First-principles data

monoclinic ZrTe2S (P2_1/m) by LDA -> unit-cell volume 196.6 Å³, number of formula units Z 2, volume per atom 24.58 Å³
tetragonal intermetallic RuRhPt4Al6 (I4/mmm) by PBEsol -> unit cell volume (Z = 2) 334.9 Å³
monoclinic Cd6SeS5 (Cm) by PET-OMAD-S+D3(BJ) (machine-learned potential) -> volume of the conventional unit cell 588.9 Å³, number of formula units Z 2
15R-zinc monosulfide by PBEsol -> conventional cell volume (hexagonal axes) 576.7 Å³, number of formula units Z 15
orthorhombic VCoSi (vanadium cobalt silicide) (Pnma) by PET-MAD-S 1.6 (machine-learned potential) -> unit cell volume (Z = 4) 140.4 Å³
tetragonal intermetallic CaMn4In8 (I4/mmm) by r²SCAN -> unit cell volume (Z = 2) 560.6 Å³
monoclinic CoSbO3 (P2_1/c) by r2SCAN+U+rVV10 -> unit cell volume (40 atoms) 484.0 Å³, volume per atom 12.10 Å³
Heusler YCu2In by PET-OMAD-S (machine-learned potential) -> volume of the unit cell (16 atoms) 279.5 Å³
SiC (R-3m) by GFN1-xTB (tight binding) -> unit cell volume (hexagonal axes, 12 atoms) 139.8 Å³, volume per atom 11.65 Å³
tetragonal intermetallic MgAuCu2 (I4/mmm) by PBEsol -> unit cell volume (Z = 2) 113.3 Å³, volume per atom 14.16 Å³
monoclinic Na2LiAs3S6 (P2/m) by PET-MAD-S 1.6 (machine-learned potential) -> conventional cell volume (Z = 1) 218.3 Å³
rhombohedral Pb2Si3Ge5 (R3m) by PBEsol -> unit cell volume (hexagonal axes) 750.2 Å³, number of atoms in the cell 30, volume per atom 25.01 Å³
trigonal Na2BeSnP2 (sodium beryllium tin phosphide) (P3m1) by N12 -> conventional cell volume 123.8 Å³, number of atoms in the cell 6
CuGaTi2Se6 (R3) by PBEsol -> unit cell volume (hexagonal axes) 600.8 Å³, number of formula units Z 3
CdBe2S3 (Cc) by HSE06 -> unit-cell volume 416.2 Å³, number of atoms in the cell 24
tetragonal silicon(IV) selenide (P4_12_12) by PET-OMat-S (machine-learned potential) -> cell volume 264.0 Å³, number of formula units Z 4
trigonal Ba3Ga3Ge2SbO14 (P321) by SG4 -> unit cell volume 333.0 Å³, number of formula units Z 1, volume per atom 14.48 Å³
rhombohedral RbBa2AgBr6 (rubidium barium silver bromide) (R3) by MACE-MPA-0 (machine-learned potential) -> volume of the conventional unit cell (hexagonal axes, Z = 3) 1249 Å³
N2IO6Br (P1) by r2SCAN+D4 -> volume of the conventional unit cell (10 atoms) 182.4 Å³
tetragonal intermetallic Ta3W2V (P4/mmm) by SG4 -> volume of the unit cell 97.50 Å³, number of formula units Z 1
tetragonal In2SnF4 (indium tin fluoride) (I4/mmm) by rVV10 -> unit cell volume 270.6 Å³, number of atoms in the cell 14
SnPb5Te6 (P-31m) by LDA -> cell volume 393.8 Å³, number of formula units Z 1
monoclinic Cs4AlGa3H8 (cesium aluminum gallium hydride) (Cm) by HSE06 -> volume of the conventional unit cell 742.9 Å³, number of formula units Z 2
monoclinic Rb2NaInBr4 (rubidium sodium indium bromide) (P2/m) by r²SCAN -> unit cell volume (Z = 1) 291.8 Å³